According to r2SCAN with HSE06 band edges, crystalline Zr3Lu on amorphous Al2O3 with 2 O/nm² between them (remark: a learned potential made the glass; doubtful) has a Schottky barrier to the valence band of 4.862 eV.
At the r2SCAN shifted to the HSE06 gap with spin–orbit coupling level, Bi2Cu2ZrO4Se2 [I4/mmm] shows an ordinary-ray index of refraction at a wavelength of 589 nm of 3.24 and a refractive index along the c axis at 589 nm of 4.06.
According to DFT-PBEsol, AgMn2InTe4 [I-42m] (-0.75% (001) biaxial strain) has a maximum spin magnetic moment on a single atom of 4.083 μB, an E_strained − E_unstrained of 0.406 meV per atom and a mean biaxial stress (tension positive) of -0.282 GPa.
According to DFT-r2SCAN, AgZn4 [Immm] has a ΔEf of 0.00 eV per atom.
According to DFT-HSE06, MgNi4O8(10-14) [R-3m] (a half-occupied layer of Ni termination above 2 O, from the bulk band edges) has a surface electron affinity χ of 5.11 eV.
At the r2SCAN+rVV10 level, Zr2InN(0001) [P6_3/mmc] deposited on CaNb2O4(010) [Pbcm] shows a minimum atom–atom distance between film and substrate of 3.62 Å and an interface dipole (ID) of 2.18 eV.
At the r2SCAN+U level, KAg2PuCl6 [R-3] shows an absolute local spin moment on Pu including SOC of 4.56 μB and a net spin magnetic moment including spin–orbit interaction of 4.85 μB per formula unit.
At the r2SCAN+U level, Sr2Mn3O8 [C2/m] shows a net magnetic moment μ of 0.00 μB/atom.
At the DFT-r2SCAN level, Cu3Ag4 [I4mm] shows an optical reflectivity R at 450 nm of 60 %, an optical reflectivity R at 550 nm of 75 %, an optical reflectivity R at 633 nm of 89 % and an optical reflectivity R at 650 nm of 91 %.
According to DFT-HSE06, NbMo2CrN2 [P4mm] (remark: doubtful) has a maximum spin magnetic moment on a single atom of 2.609 μB.
According to r2SCAN with HSE06 band edges, Ni on Sn's site in rutile SnO2 [P42/mnm] (in the growth that favours it most) has a defect formation enthalpy with the Fermi energy at midgap of 2.16 eV.
According to r2SCAN+rVV10 shifted to the HSE06 gap, C26H24N6O4 [P-1] has a calculated E_onset − Eg of 0.08 eV, an absorption threshold for vertical transitions at α = 10 μm⁻¹ of 3.38 eV, a direct contribution to the absorption coefficient at 589 nm of 0.00 per μm and an ideal solar cell efficiency for a 0.5 μm thick absorber with direct absorption only of 3.4 %.